GaSb(100) on an InGaAs2(001) [zincblende (100)] substrate, lattice match 4 | r2SCAN+rVV10 with HSE06 band edges (remark: not checked against measurements) | valence offset (film less substrate) 0.50 eV | conduction offset (film less substrate) 0.56 eV
YCo2RhSi2 (Imma, No. 74) | r2SCAN | states at the Fermi level per eV per atom of its element (Y 4d) 0.19 | states at the Fermi level per eV per atom of its element (Co 3d) 0.22 | states at the Fermi level per eV per atom of its element (Rh 4d) 0.18 | states at the Fermi level per eV per atom of its element (Si 3p) 0.072
ScCuSi2As4 (I-4, No. 82) | r2SCAN | density 4.32 g/cm³ | energy above competing phases 161 meV/atom | cohesive energy 3.90 eV/atom
AcHAt2 (R3m, No. 160) | r2SCAN+rVV10 | layer electron affinity 2.68 eV | layer thickness between outermost nuclei 4.69 Å | layer strain when freed 0.0 % | layer spacing in the crystal 8.13 Å | shortest contact between layers 4.28 Å
La3RuIn (P21/m, No. 11) | r2SCAN | states at the Fermi level 0.71 per eV per atom
Ca2LaSbO6(001) (P21/c, No. 14), 4.1 Å film | r2SCAN+D4 | calculated smallest direct gap 2.514 eV
NaInSe2 (R-3m, No. 166) | r2SCAN | r2SCAN gap without the coupling 1.49 eV
CaPbTi2O6 (Pmc21, No. 26) | PBEsol | shear modulus 69 GPa | Young's modulus 177 GPa
RbFeGaF6 (P312, No. 149), +3.6% shear strain between [0001] and [1-100] | PBE0 | magnetic moment 0.4 μB/atom
Sr4Ti3IrO12 (P4/m, No. 83) | HSE06 | calculated band gap 1.6 eV
CsBe2Br5 (C2, No. 5) | HSE06 | calculated least direct gap 6.12 eV | calculated band gap with spin-orbit coupling 5.94 eV | calculated least direct gap with spin-orbit coupling 5.94 eV
InS (P63/mmc), at 600 K | r2SCAN+rVV10 | median speed (heat carriers along the worst direction) 0.97 km/s | median lifetime (heat carriers along the worst direction) 31 ps
La2O2(SeO4) (C2/c, No. 15), at 600 K | r2SCAN | frequency below which heat is carried (50%) 60 cm-1 | frequency below which heat is carried (90%) 292 cm-1
HoCuS2 (Pnma, No. 62) | r2SCAN | field gradient Vzz (Cu) -3.03 ×10²¹ V/m² | field gradient's asymmetry (Cu) 0.05 | quadrupole coupling size (Cu) 16.1 MHz | highest NQR line (Cu) 8.06 MHz
La4CoO8 (C2/c, No. 15) | r2SCAN+U | energy above hull 63 meV/atom | density 6.79 g/cm³
Al4SiC4 (P63mc), (10-10) surface, ending in Al3C2 over Al2Si2C4, from the bulk band edges | HSE06 | surface electron affinity 2.9 eV
Sr2CdReO6 (C2/m, No. 12) | r2SCAN | magnetic moment 0.0 μB/atom
Ca2AuGe (P21/m, No. 11) | r2SCAN | field gradient Vzz (Ge) 4.87 ×10²¹ V/m² | field gradient's asymmetry (Ge) 0.88 | quadrupole coupling size (Ge) 23.1 MHz | highest NQR line (Ge) 3.60 MHz
Zr2Ir5Sn (Pbam, No. 55) | r2SCAN | states at the Fermi level per eV per atom of its element (Zr 4d) 0.14 | states at the Fermi level per eV per atom of its element (Ir 5d) 0.42 | states at the Fermi level per eV per atom of its element (Sn 5s) 0.015 | states at the Fermi level per eV per atom of its element (Sn 5p) 0.11
Ta16B15 (Cmcm, No. 63) | r2SCAN | magnetic moment 0.0 μB/atom
arsenic trisulfide(010) (P21/c, No. 14), against: water | band alignment (HSE06, as a correction to r2SCAN+rVV10) | margin for making hydrogen at pH 7 by HSE06 0.41 eV | margin for making oxygen at pH 7 by HSE06 0.88 eV | limiting margin for splitting neutral water by HSE06 at the most stable face 0.41 eV
NiBi2 (C2/m, No. 12) | HISS | volume 23 Å³/atom
Al5As3S3 (Pmm2, No. 25), As(Al), site 1a at 0 0 0 | HSE06 (remark: further charges may be stable) | transition level above valence band (+2/+1) 0.57 eV | transition level below conduction band (+2/+1) 1.74 eV | transition level above valence band (+1/0) 1.10 eV | transition level below conduction band (+1/0) 1.21 eV
GdIr (Cmcm, No. 63) | r2SCAN | density 13.25 g/cm³ | cohesive energy 6.32 eV/atom | states at Fermi level 0.21 per eV per atom
LiAgFeNbO5 (Cmc21, No. 36) | HSE06 | calculated least direct gap 2.86 eV
MgCd2WO6 (R3, No. 146) | PET-OMat-S (machine-learned potential) | elastic constant C44 58.02 GPa | Poisson's ratio (Hill average) 0.297 | longitudinal speed of sound in a polycrystal 5.292 km/s | transverse speed of sound in a polycrystal 2.843 km/s | elastic Debye temperature 410.9 K
NpHI2 (Cm, No. 8) | r2SCAN+rVV10 | electron mass within layers 3.4 m_e | electron density of states mass 2.1 m_e | effective density of conduction states at 300 K 7.5e+19 per cm³ | distance to the next conduction band of its spin 0.07 eV | hole mass 18 m_e | hole mass within layers 12 m_e
Rb2Pd2NpSe4 (C2/m, No. 12) | r2SCAN+rVV10 | plasma frequency 1.57 eV | rms Fermi velocity 2.57 ×10⁵ m/s | resistivity times mean free path 53.0 ×10⁻¹⁶ Ω m² | lowest plasma frequency 0.23 eV | highest plasma frequency 2.61 eV | resistivity times mean free path along best axis 19.2 ×10⁻¹⁶ Ω m²
BaSrZn2F8 (I-4, No. 82) | r2SCAN | electron Frohlich coupling 5.69 | hole Frohlich coupling 14.6 | mean longitudinal polar phonon 33 meV
YAu4Sn2 (R-3m, No. 166) | r2SCAN | resistivity times mean free path along worst axis 18.6 ×10⁻¹⁶ Ω m²
Ca2V3O8 (C2/m, No. 12) | r2SCAN+U | electrons per atom (filled shells, V 3d) 2.9 | band centre from the valence band top (filled shells, V 3d) -3.58 eV | electrons per atom (filled shells, O 2p) 5.0 | band centre from the valence band top (filled shells, O 2p) -3.68 eV
Ca2Rh3As (R-3m, No. 166) | HSE12s (remark: without LO-TO splitting) | highest zone-center phonon 270 cm-1